First-principles data

When an In0.6875Al0.3125As0.75Sb0.25/In0.6875Ga0.3125As0.4375Sb0.5625 heterostructure, (001) orientation, at the in-plane lattice constant of GaSb is calculated with HSE06 with spin–orbit coupling, the barrier height for electrons going from In0.6875Al0.3125As0.75Sb0.25 to In0.6875Ga0.3125As0.4375Sb0.5625 is -0.137 eV, the barrier height for holes going from In0.6875Al0.3125As0.75Sb0.25 to In0.6875Ga0.3125As0.4375Sb0.5625 is -0.335 eV, the calculated energy gap of In0.6875Al0.3125As0.75Sb0.25 is 0.605 eV and the calculated energy gap of In0.6875Ga0.3125As0.4375Sb0.5625 is 0.133 eV.